Q: What does r2SCAN give for AgSnBi2Te4 [P2/m] (at 2 GPa)?
A: The longest Bi–neighbour distance in the first coordination sphere is 3.193 Å and the ΔV/V<sub>0</sub> is -3.714 %.